First-principles data

Compound & Symmetry & Theory & Result \\
\hline
Ag$_{8}$In$_{2}$Sn & C2/m & r2SCAN & E_above_hull 33 meV atom⁻¹; cohesion energy 2.83 eV/atom; D(E$_{F}$) 0.26 per eV per atom; γ$_{bare}$ 6.8 mJ/(mol K²); ρ$_{calc}$ 9.78 g/cm3; formation energy with SOC -0.008 eV/atom \\
KEu$_{2}$Cl$_{6}$ & P$\bar{3}$1m & r2SCAN+rVV10 & E_above_hull 37 meV atom⁻¹; cohesion energy 4.09 eV/atom; D(E$_{F}$) 1.04 per eV per atom; γ$_{bare}$ 22.05 mJ/(mol K²); ρ$_{calc}$ 3.20 g/cm3 \\
FrAmPo2 & R-3m & r2SCAN+rVV10 & E_above_hull 21 meV atom⁻¹; D(E$_{F}$) 0.84 per eV per atom; γ$_{bare}$ 7.96 mJ/(mol K²); ρ$_{calc}$ 8.23 g/cm3; formation energy with SOC -1.116 eV/atom \\
MgRhAs & P4/nmm & r2SCAN & E_above_hull 108 meV atom⁻¹; cohesion energy 3.94 eV/atom; D(E$_{F}$) 0.49 per eV per atom; γ$_{bare}$ 3.45 mJ/(mol K²); ρ$_{calc}$ 6.64 g/cm3 \\
Y$_{2}$ScIr$_{2}$ & P4/mbm & r2SCAN & E_above_hull 97 meV atom⁻¹; cohesion energy 6.12 eV/atom; D(E$_{F}$) 0.56 per eV per atom; γ$_{bare}$ 6.55 mJ/(mol K²); ρ$_{calc}$ 9.31 g/cm3; formation energy with SOC -0.797 eV/atom \\
CoAgAl2 & P4/mmm & r2SCAN & E_above_hull 43 meV atom⁻¹; cohesion energy 3.98 eV/atom; D(E$_{F}$) 0.22 per eV per atom; γ$_{bare}$ 2.04 mJ/(mol K²); ρ$_{calc}$ 6.65 g/cm3 \\
Ti$_{5}$NiIr$_{4}$ & P4/mmm & r2SCAN & E_above_hull 49 meV atom⁻¹; cohesion energy 6.47 eV/atom; D(E$_{F}$) 0.95 per eV per atom; γ$_{bare}$ 22.4 mJ/(mol K²); ρ$_{calc}$ 12.16 g/cm3; formation energy with SOC -0.809 eV/atom \\
Co$_{5}$Ni$_{3}$ & Cmmm & r2SCAN & E_above_hull 20 meV atom⁻¹; cohesion energy 4.70 eV/atom; D(E$_{F}$) 0.85 per eV per atom; γ$_{bare}$ 16.08 mJ/(mol K²); ρ$_{calc}$ 9.18 g/cm3 \\
Ba$_{2}$Sr$_{3}$LaTe$_{6}$ & C2/m & r2SCAN+rVV10 & E_above_hull 34 meV atom⁻¹; cohesion energy 4.46 eV/atom; D(E$_{F}$) 0.26 per eV per atom; γ$_{bare}$ 7.3 mJ/(mol K²); ρ$_{calc}$ 5.23 g/cm3; formation energy with SOC -1.991 eV/atom \\
PaCuSi & P6$_{3}$/mmc & r2SCAN & E_above_hull 0.0 meV atom⁻¹; cohesion energy 5.45 eV/atom; D(E$_{F}$) 0.42 per eV per atom; γ$_{bare}$ 2.97 mJ/(mol K²); ρ$_{calc}$ 9.79 g/cm3; formation energy with SOC -0.507 eV/atom \\
V$_{2}$FeNi & P4/mmm & r2SCAN & E_above_hull 131 meV atom⁻¹; cohesion energy 4.70 eV/atom; D(E$_{F}$) 1.12 per eV per atom; γ$_{bare}$ 10.56 mJ/(mol K²); ρ$_{calc}$ 7.21 g/cm3 \\
YRh$_{6}$Ge$_{4}$ & P$\bar{6}$m2 & r2SCAN & E_above_hull 0.0 meV atom⁻¹; cohesion energy 5.53 eV/atom; D(E$_{F}$) 0.35 per eV per atom; γ$_{bare}$ 9.1 mJ/(mol K²); ρ$_{calc}$ 9.80 g/cm3 \\